Formula; Symmetry; Theory; Result
monoclinic SrAlB3O6F2; P21/c; r²SCAN shifted to the HSE06 gap; "refractive index at long wavelengths 1.54; electronic permittivity 2.38; refractive index at 589 nm 1.55; birefringence at long wavelengths 0.087; birefringence at 589 nm 0.090; Abbe number 86"
tetragonal CaFeSnF6; P42nm; r²SCAN+U shifted to the HSE06 gap; "refractive index at long wavelengths 1.63; electronic permittivity 2.67; refractive index at 589 nm 1.67; birefringence at long wavelengths 0.009; birefringence at 589 nm 0.006; Abbe number 26"
rhombohedral ordered InBr0.8Cl0.2; R-3m; r²SCAN+rVV10 shifted to the HSE06 gap; "refractive index at long wavelengths 2.47; electronic permittivity 6.09; refractive index at 589 nm 2.75; birefringence at long wavelengths 0.009; birefringence at 589 nm 0.025; onset of direct absorption at 1 per μm 1.64 eV"
orthorhombic ordered BaSe0.25S0.75; Cmmm; r²SCAN+rVV10 shifted to the HSE06 gap; "refractive index at long wavelengths 2.13; electronic permittivity 4.52; refractive index at 589 nm 2.23; birefringence at long wavelengths 0.001; birefringence at 589 nm 0.001; Abbe number 13"
rhombohedral RbIrTe2; R-3m; r²SCAN shifted to the HSE06 gap + spin-orbit coupling; "refractive index at long wavelengths 3.22; electronic permittivity 10.4; refractive index at 589 nm 4.04; birefringence at long wavelengths 0.598; birefringence at 589 nm 1.648; onset of direct absorption at 1 per μm 1.52 eV"
monoclinic C5H5N6NaO; P21/c; r²SCAN+rVV10 shifted to the HSE06 gap; "refractive index at long wavelengths 1.76; electronic permittivity 3.09; refractive index at 589 nm 1.80; birefringence at long wavelengths 0.455; birefringence at 589 nm 0.514; Abbe number 22"
monoclinic SrAgScTe3; P21/m; r²SCAN+rVV10 shifted to the HSE06 gap; "refractive index at long wavelengths 2.97; electronic permittivity 8.82; refractive index at 589 nm 3.57; birefringence at long wavelengths 0.117; birefringence at 589 nm 0.378; onset of direct absorption at 1 per μm 1.41 eV"
monoclinic Sm2(C4O4)3·4H2O; P21/c; r²SCAN+rVV10 shifted to the HSE06 gap; "refractive index at long wavelengths 1.86; electronic permittivity 3.45; refractive index at 589 nm 1.92; birefringence at long wavelengths 0.258; birefringence at 589 nm 0.295; Abbe number 18"
tetragonal CsKPbBr4; I4mm; r²SCAN shifted to the HSE06 gap + spin-orbit coupling; "refractive index at long wavelengths 1.93; electronic permittivity 3.73; refractive index at 589 nm 2.15; birefringence at long wavelengths 0.093; birefringence at 589 nm 0.268; onset of direct absorption at 1 per μm 1.99 eV"
orthorhombic tin(II) chloride phosphate; Ama2; r²SCAN shifted to the HSE06 gap; "refractive index at long wavelengths 2.02; electronic permittivity 4.07; refractive index at 589 nm 2.09; birefringence at long wavelengths 0.099; birefringence at 589 nm 0.130; Abbe number 18"
trigonal LaTiVO6; P3; r²SCAN shifted to the HSE06 gap; "refractive index at long wavelengths 2.21; electronic permittivity 4.89; refractive index at 589 nm 2.30; birefringence at long wavelengths 0.186; birefringence at 589 nm 0.218; Abbe number 19"
orthorhombic Pb2(CO3)F2; Pbcn; r²SCAN shifted to the HSE06 gap + spin-orbit coupling; "refractive index at long wavelengths 1.95; electronic permittivity 3.80; refractive index at 589 nm 2.00; birefringence at long wavelengths 0.116; birefringence at 589 nm 0.126; Abbe number 28"
C34H28O16; P-1; r²SCAN+rVV10 shifted to the HSE06 gap; "refractive index at long wavelengths 1.88; electronic permittivity 3.55; refractive index at 589 nm 2.01; birefringence at long wavelengths 0.579; birefringence at 589 nm 0.917; onset of direct absorption at 1 per μm 1.64 eV"
Cs4CaNi3F12; R-3m; r²SCAN+U shifted to the HSE06 gap; "refractive index at long wavelengths 1.55; electronic permittivity 2.39; refractive index at 589 nm 1.56; birefringence at long wavelengths 0.007; birefringence at 589 nm 0.007; Abbe number 80"
trigonal Hg3ZrS2Cl6; P-3m1; r²SCAN+rVV10 shifted to the HSE06 gap; "refractive index at long wavelengths 2.08; electronic permittivity 4.31; refractive index at 589 nm 2.16; birefringence at long wavelengths 0.067; birefringence at 589 nm 0.075; Abbe number 18"
triclinic KAsClF3; P-1; r²SCAN shifted to the HSE06 gap; "refractive index at long wavelengths 1.65; electronic permittivity 2.73; refractive index at 589 nm 1.68; birefringence at long wavelengths 0.143; birefringence at 589 nm 0.161; Abbe number 34"
tetragonal Cs3PaSe8; I-42m; r²SCAN+rVV10 shifted to the HSE06 gap; "refractive index at long wavelengths 2.28; electronic permittivity 5.22; refractive index at 589 nm 2.55; birefringence at long wavelengths 0.267; birefringence at 589 nm 0.296; onset of direct absorption at 1 per μm 2.35 eV"
TlPF6; R-3; r²SCAN shifted to the HSE06 gap + spin-orbit coupling; "refractive index at long wavelengths 1.55; electronic permittivity 2.39; refractive index at 589 nm 1.56; birefringence at long wavelengths 0.014; birefringence at 589 nm 0.015; Abbe number 53"
monoclinic CsPuSnTe3; P21/m; r²SCAN+rVV10 shifted to the HSE06 gap; "refractive index at long wavelengths 2.75; electronic permittivity 7.55; refractive index at 589 nm 3.34; birefringence at long wavelengths 0.513; birefringence at 589 nm 1.376; onset of direct absorption at 1 per μm 1.58 eV"
CsGdHgTe3; Cmcm; r²SCAN+rVV10 shifted to the HSE06 gap; "refractive index at long wavelengths 2.69; electronic permittivity 7.22; refractive index at 589 nm 3.14; birefringence at long wavelengths 0.255; birefringence at 589 nm 0.427; onset of direct absorption at 1 per μm 1.91 eV"
monoclinic C12H10N2O4SZn; C2/c; r²SCAN+rVV10 shifted to the HSE06 gap; "refractive index at long wavelengths 1.88; electronic permittivity 3.54; refractive index at 589 nm 2.01; birefringence at long wavelengths 0.386; birefringence at 589 nm 0.541; Abbe number 7.1"
triclinic Cs2HgZn2H6; P-1; r²SCAN shifted to the HSE06 gap; "refractive index at long wavelengths 1.83; electronic permittivity 3.36; refractive index at 589 nm 1.90; birefringence at long wavelengths 0.067; birefringence at 589 nm 0.077; Abbe number 16"
trigonal Na6Po2O; P-3m1; r²SCAN shifted to the HSE06 gap + spin-orbit coupling; "refractive index at long wavelengths 2.38; electronic permittivity 5.68; refractive index at 589 nm 2.53; birefringence at long wavelengths 0.044; birefringence at 589 nm 0.076; onset of direct absorption at 1 per μm 1.15 eV"
monoclinic Ca3CePu2N6; C2/m; r²SCAN shifted to the HSE06 gap; "refractive index at long wavelengths 3.02; electronic permittivity 9.14; refractive index at 589 nm 3.20; birefringence at long wavelengths 0.703; birefringence at 589 nm 0.958; onset of direct absorption at 1 per μm 1.34 eV"